Calculated properties

HSE06 run on Sr2Y2Cu2O7 in Ima2 finished: maximum absolute local magnetic moment on Cu (atomic-sphere integration) = 0.68 Bohr magnetons
r2SCAN+rVV10 run on NbC(100)/1L-ZrSe₃ contact (remark: the sheet didn't stay whole) finished: W_ad (unrelaxed) = 1.21 J/m², equilibrium interlayer distance d_eq = 2.96 Å, WF of the contact = 3.75 eV, E_vac(with sheet) − E_vac(without sheet) = 1.43 eV
r2SCAN+rVV10 with HSE06 band edges run on tetragonal ordered Mg₀.₂₅Cd₀.₂₅Zn₀.₅Se in I4̄2m, lithium-on-magnesium substitution (remark: further charges may be stable) finished: (0/-1) CTL above the VBM = 0.40 eV, (0/-1) CTL below the CBM = 2.03 eV
r2SCAN+rVV10 run on amorphous In–W–Al–Si–O (19.9 at.% In, 6 at.% W, 5.3 at.% Al, 4.3 at.% Si and 64.5 at.% O) (remark: a learned potential made the glass; this method failed its lab check; its conductivities tend to be low) finished: κ_AF(300 K) = 0.618 W m⁻¹ K⁻¹, 300 K thermal diffusivity = 0.272 mm²/s
HSE06 run on rhombohedral LaAlO₃ in R3̄c, Mgᵢ diffusion, charge state +2 (remark: 2 of the search's elastic bands or relaxations gave no result, which could hide a lower path) finished: E_mig for 3D diffusion = 0.58 eV
PBEsol run on hexagonal CsPbSiO₃F in P6̄m2 finished: cell volume per atom = 19.8 Å3/atom
r2SCAN run on orthorhombic magnesium tin silicide Mg₆Sn₂Si in Immm, at a temperature of 600 K finished: lattice thermal conductivity along the a axis within a single 100 nm grain = 2.0 W m⁻¹ K⁻¹, single-grain lattice thermal conductivity κ_l (b axis, 100 nm grain) = 1.8 W m⁻¹ K⁻¹, lattice thermal conductivity along the c axis within a single 100 nm grain = 1.7 W m⁻¹ K⁻¹
r2SCAN run on tetragonal intermetallic ZrCo₄Zn₈ in I4/mmm finished: shortest Co–Co distance = 2.42 Å, d_NN(Co–Zn) = 2.46 Å, d_NN(Zr–Zn) = 2.89 Å